Computed values

According to HSE06 hybrid DFT, RaSr5O6 (C2/m) has a computed bandgap of 4.3 eV.

According to r2SCAN with HSE06 band edges, the Li_Ca defect in calcium magnesium pyrophosphate (CaMgP2O7) (P-1) (remark: further charges may be stable) has a FWHM at 300 K of the luminescence from electron capture by a centre of charge 0 of 0.86 eV.

At the r2SCAN+rVV10 level, Ba2TmPaS6 (P21/c) shows a cell volume per atom of 27 Å³ per atom.

At the r2SCAN with HSE06 band edges level, the H_i defect in HZO (HfZrO4) (P-1) (under the most favorable growth conditions for the defect) shows a formation energy in the +1 charge state with the Fermi level at the valence band maximum of -1.85 eV and a formation energy in the -1 charge state with the Fermi level at the valence band maximum of 5.93 eV.

According to EAM (force field), Co4Ni3 (Immm) has a lowest Γ-point phonon frequency excluding acoustic modes (imaginary reported as negative) of 104.4 cm^-1.

According to r2SCAN meta-GGA, the (001) surface of SrNi2Sn2 (P4/nmm) (ending in Ni over 2 Sn) has an E_vac − EF of 4.5 eV.

At the r2SCAN meta-GGA level, CaCu2O4 (Pmna) (at 300 K) shows a phonon thermal conductivity of 8.9 W/(m·K), an isotopically pure lattice thermal conductivity of 9.1 W/(m·K), a κ_lat (grain size 100 nm) of 6.2 W/(m·K), a lattice heat diffusivity of 3.5 mm²/s, a volumetric specific heat at constant volume of 2.57 MJ/(m³ K) and a heat-capacity-weighted anharmonic linewidth-to-frequency ratio in percent of 1.4.

At the r2SCAN meta-GGA level, YAg6Ge2 (P4/mmm) shows an electron occupation of the 4d subshell per yttrium atom of 2.1, a DOS-weighted average of E − EF over occupied Y 4d states of -2.53 eV, an electron occupation of the 4d subshell per silver atom of 9.8, a DOS-weighted average of E − EF over occupied Ag 4d states of -4.92 eV, an electron occupation of the 4s subshell per germanium atom of 1.4 and a DOS-weighted average of E − EF over occupied Ge 4s states of -9.05 eV.

At the r2SCAN+U level, FeAuF6 (R-3) shows a C15 of -9.4 GPa.

According to GGA-PBEsol, TiAg4Cu5 (P3m1) has a cell volume per atom of 14 Å³ per atom.

According to r2SCAN+rVV10, Y5GeTe4 (I4/m) has a C16 of 18.4 GPa.

At the r2SCAN meta-GGA level, yttrium monocarbide (YC) (I41/amd) shows a net magnetic moment μ of 0.0 Bohr magnetons per atom.